Calculated properties

| compound | symmetry | functional | result |
|---|---|---|---|
| AlAgNiZr | P-6m2 | r²SCAN+rVV10 | unit-cell volume 130.7 Å³; number of atoms in the cell 8 |
| NbNi2Si | Fm-3m | vdW-DF2 | unit-cell volume (Z = 4) 219.4 Å³ |
| Mg2BaS3 | Immm | r²SCAN+rVV10 | unit-cell volume 274.6 Å³; number of atoms in the cell 12 |
| CrSi2 | I4/mmm | DFT (r2SCAN) | unit-cell volume 69.66 Å³; number of formula units Z 2 |
| ordered WPbS2.5Se1.5 | P3m1 | r²SCAN+rVV10 | unit-cell volume 268.1 Å³; number of atoms in the cell 12 |
| AlMn | Pm-3m | HISS | unit-cell volume (Z = 1) 30.33 Å³ |
| ZrTiSe4 | I-4m2 | PET-MAD-S 1.6 (machine-learned potential) | unit-cell volume 291.7 Å³; number of formula units Z 2; volume per atom 24.31 Å³ |
| MoWGe2Si2 | Cm | SevenNet-l3i5 (machine-learned potential) | unit-cell volume 349.9 Å³; number of formula units Z 4 |
| PtS2 | P-3m1 | HSE06+D3 | unit-cell volume (Z = 1) 51.15 Å³ |
| TmZn | Pm-3m | PBE+D3 | unit-cell volume 41.80 Å³; number of atoms in the cell 2; volume per atom 20.90 Å³ |
| δ-GaSe | P63mc | DFT-LDA | unit-cell volume (Z = 8) 380.0 Å³ |
| Sn2CdMgSb4 | I-4 | hybrid DFT (HSE06) | unit-cell volume 556.1 Å³; number of formula units Z 2; volume per atom 34.75 Å³ |
| AlScLa2O6 | R-3 | CHGNet 0.3.0 (machine-learned potential) | unit-cell volume (hexagonal axes, Z = 3) 369.8 Å³ |
| Re2Hf | P6_3/mmc | rev-vdW-DF2 | unit-cell volume (Z = 4) 205.0 Å³ |
| Ta7Co6 | R-3m | PET-MAD-S 1.6 (machine-learned potential) | unit-cell volume (hexagonal axes) 550.0 Å³; number of formula units Z 3 |
| orthorhombic LaYO3 | Pnma | DFT (r2SCAN) | unit-cell volume (Z = 4) 305.4 Å³ |
| WO5P | Pnma | r²SCAN+rVV10 | unit-cell volume (28 atoms) 392.8 Å³ |
| Cu4KAsSe | R3m | DFT-LDA | unit-cell volume (hexagonal axes, Z = 3) 352.4 Å³; volume per atom 16.78 Å³ |
| gamma-AlTi | P4/mmm | SevenNet-l3i5 (machine-learned potential) | unit-cell volume 32.44 Å³; number of formula units Z 1; volume per atom 16.22 Å³ |
| BiInO3 | Pna21 | hybrid DFT (HSE06) | unit-cell volume 283.6 Å³; number of formula units Z 4 |
| K3Cs | Fm-3m | DFT (PBEsol) | unit-cell volume 1266 Å³; number of formula units Z 4 |
| ordered Al0.5Ga0.5Sb | P-4m2 | r²SCAN+D3(BJ) | unit-cell volume 114.9 Å³; number of atoms in the cell 4 |
| GeHg2SnO5 | P3m1 | PBE+D3(BJ) | unit-cell volume (9 atoms) 133.0 Å³ |
| cubic HfPbO3 | - | hybrid DFT (HSE06) | unit-cell volume (5 atoms) 70.55 Å³ |
| rutile GeO2 | P42/mnm | DFT (PBEsol) | unit-cell volume (Z = 2) 56.91 Å³ |
| TaNb2TiC4 | P3m1 | BEEF-vdW | unit-cell volume (Z = 1) 102.3 Å³ |
| Sc2CO | I41/amd | HSE06+D3 | unit-cell volume 183.4 Å³; number of atoms in the cell 16; volume per atom 11.46 Å³ |
| HfTa2Ge6 | C222 | DFT (PBEsol) | unit-cell volume 292.3 Å³; number of formula units Z 2 |
| PdP2 | C2/c | DFT (PBEsol) | unit-cell volume (12 atoms) 197.0 Å³ |
| ZnSrSbH | P4/nmm | DFT (r2SCAN) | unit-cell volume (8 atoms) 171.8 Å³ |
| Pd | Fm-3m | r²SCAN, at 300 K with vibrations | unit-cell volume (4 atoms) 60.60 Å³ |
| Na2In2GeS6 | Cc | r²SCAN+D3 | unit-cell volume (44 atoms) 1095 Å³ |